First-principles data

NaLiWO₄ in No. 74 by r²SCAN → calculated density 5.41 g cm⁻³, signed distance to the hull of all other phases (positive above) 31 meV per atom, atomisation energy per atom 5.49 eV per atom
LuSF in No. 62 by r²SCAN → calculated density 7.85 g cm⁻³, signed distance to the hull of all other phases (positive above) 24 meV per atom, atomisation energy per atom 5.94 eV per atom; vs lab value: LuSF (hexagonal β, P63/mmc): density = 6.73 g/cm³ (X-ray density)
La₂Cu₂O₅ in No. 84 by r²SCAN → calculated density 6.59 g cm⁻³, signed distance to the hull of all other phases (positive above) 25 meV per atom, atomisation energy per atom 5.70 eV per atom
NaNbO2 in P63/mmc by GGA-PBEsol → calculated density 5.68 g cm⁻³
Ca2CrReO6 in Fm-3m by r²SCAN → calculated density 6.03 g cm⁻³, signed distance to the hull of all other phases (positive above) 69 meV per atom, atomisation energy per atom 5.75 eV per atom, density of states at the Fermi level 0.23 per eV per atom
LiBe₄Al₃N₆ in No. 164 by r²SCAN → calculated density 3.00 g cm⁻³, signed distance to the hull of all other phases (positive above) 104 meV per atom, atomisation energy per atom 5.26 eV per atom
Sr₂PbSe₃ in No. 71 by r²SCAN+rVV10 → calculated density 5.71 g cm⁻³, signed distance to the hull of all other phases (positive above) 8 meV per atom, atomisation energy per atom 4.33 eV per atom
γ-MnO(OH) in No. 14 by r²SCAN+U → calculated density 4.36 g cm⁻³, signed distance to the hull of all other phases (positive above) 22 meV per atom; vs lab value: density = 4.33 g/cm³ (manganite, from specific gravity)
RhZrNb₂Se₆ in No. 182 by r²SCAN → calculated density 6.86 g cm⁻³, atomisation energy per atom 4.95 eV per atom, density of states at the Fermi level 0.50 per eV per atom
VOsSi in No. 62, no spin by r²SCAN → calculated density 10.90 g cm⁻³, atomisation energy per atom 6.23 eV per atom, density of states at the Fermi level 0.938 per eV per atom
CsICl₂ in No. 58 by r²SCAN+rVV10 → calculated density 3.69 g cm⁻³, signed distance to the hull of all other phases (positive above) 22 meV per atom, atomisation energy per atom 2.58 eV per atom; vs lab value: CsICl2 (R-3m): density = 3.86 g/cm³
LuInI₄ in No. 13 by r²SCAN → calculated density 4.87 g cm⁻³, signed distance to the hull of all other phases (positive above) 24 meV per atom, atomisation energy per atom 3.16 eV per atom